Calculated properties

| compound | symmetry | case | method | result | observed |
|---|---|---|---|---|---|
| tetragonal BeGeO$_{8}$V$_{2}$ | P$\bar{4}$, #81 | - | DFT-r2SCAN | net spin moment 0.00 Bohr magnetons per atom | - |
| trigonal CNNbZr | P3m1, #156 | on the lattice of VNbCN | DFT-r2SCAN | 300 K lattice-scattering resistivity in the basal plane 15.48 μΩ cm; c-axis resistivity due to electron-phonon scattering at 300 K 9.334 μΩ cm; electron-phonon coupling constant λ 0.260; average distance an electron travels between collisions at 300 K 16.20 nm | - |
| AlB2-type B$_{2}$Y | P6/mmm, #191 | -1.5% biaxial strain in the (10-10) plane | DFT-PBEsol | minimum optical phonon frequency ω$_{min}$ at the Γ point (imaginary modes negative) 371.4 cm⁻¹; electron-phonon coupling constant λ 0.375; average distance an electron travels between collisions at 300 K 10.54 nm | - |
| gamma-BBe$_{2}$FO$_{3}$ | - | - | DFT-r2SCAN | net spin moment 0.00 Bohr magnetons per atom | - |
| SrMn2O4 | C2221 | double counting: following, kelvin: 600 | PBEsol+DMFT at 600 K, paramagnetic | energy gap from paramagnetic DMFT 1.9 eV; largest long-lived local moment along one axis in paramagnetic DMFT 3.9 Bohr magnetons; largest instantaneous local magnetic moment along one axis from DMFT 3.98 Bohr magnetons | - |
| cubic As$_{2}$Mg$_{3}$ | Pn$\bar{3}$m, #224 | - | DFT-r2SCAN | formation energy from the elements -0.62 eV atom⁻¹ | As2Mg3 (phase not stated): formation enthalpy = -440 kJ/mol, or -0.91 eV/atom (298 K, Knudsen effusion mass spectrometry) |
| rhombohedral Br$_{3}$Cl$_{2}$Cs$_{2}$H | R$\bar{3}$m, #166 | - | DFT-r2SCAN | net spin moment 0.00 Bohr magnetons per atom | - |
| rhombohedral Be$_{4}$Ni$_{5}$Si$_{3}$ | R$\bar{3}$m, #166 | - | DFT-PBEsol | density 5.48 g/cc; DOS(E$_{F}$) 0.26 per eV per atom | - |
| rock-salt NZr | Fm$\bar{3}$m, #225 | - | DFT-PBEsol | cell length a 4.552 Å; density 7.409 g/cc; mean NN distance 2.276 Å; minimum first-shell distance around N 2.276 Å; longest center-to-vertex distance in the N coordination polyhedron 2.276 Å | a = 4.62 Å (NaCl type (B1)), density = 7.3 g/cm³ (cubic, 293 K) |
| trigonal CsGeO$_{4}$V | P3m1, #156 | - | r²SCAN+rVV10 | cell volume per atom 19.9 Å3/atom | - |
| monoclinic Cl$_{15}$Mo$_{2}$W$_{3}$ | C2/m, #12 | - | r²SCAN+U+rVV10 | density 4.38 g/cc; energy relative to competing phases 27 meV per atom | - |
| WReAl | P4/nmm | - | r²SCAN, harmonic | r2SCAN wavenumber of the lowest Γ-point optical phonon (negative when imaginary) 115 cm⁻¹; highest zone-centre mode frequency from r²SCAN, neglecting LO–TO splitting 417 cm⁻¹; r2SCAN minimum phonon frequency ω$_{min}$ over cell-doubling modes (< 0 if imaginary) 59 cm⁻¹; frequency of the leading phonon instability in r²SCAN (negative, 0 if no mode is unstable) 0 cm⁻¹; max. phonon freq. (r2SCAN) 422 cm⁻¹; r2SCAN phonon frequency averaged over all modes 215 cm⁻¹ | - |